First-principles data

At the r2SCAN+rVV10 level, Ir2TeS3 [Pnma] shows a net moment of 0.00 μB/formula unit.

At the GGA-PBEsol level, Mn3FeZn2Al2 [Fmmm] (remark: another spin order may be lower) shows a net moment of 9.63 μB/formula unit.

According to HISS, CrPt9Au2 [P4/mmm] (remark: another spin order may be lower) has a net moment of 6.38 μB/formula unit.

According to GGA-PBEsol, orthorhombic Al₂CuMg [Cmcm, #63] has a net moment of 0.00 μB/formula unit.

At the DFT-LDA level, tetragonal IrAg [P4/mmm, #123] (remark: doubtful) shows a net moment of 0.00 μB/formula unit.

According to r2SCAN meta-GGA, orthorhombic CaBr₂O₆ [Fdd2, #43] has a net moment of 0.00 μB/formula unit.

At the r2SCAN+rVV10 level, RbPbBr3 [Pnma] shows a net moment of 0.00 μB/formula unit.

According to HSE06 hybrid DFT, trigonal manganese disulfide (MnS₂) [P3̄m1, #164] (remark: other calculations of this phase find no net moment) has a net moment of 3.0 μB/formula unit.

At the r2SCAN meta-GGA level, tetragonal HfScCN [P4/mmm, #123] shows a net moment of 0.00 μB/formula unit.

According to r2SCAN+U, monoclinic CrMn₃O₈ [P2/m, #10] has a net moment of 5.00 μB/formula unit.

According to TM, tetragonal NiPtFe₂ [I4̄m2, #119] has a net moment of 6.73 μB/formula unit.

According to GGA-PBEsol, hexagonal Re₂B₃ [P6₃/mmc, #194] has a net moment of 0.00 μB/formula unit.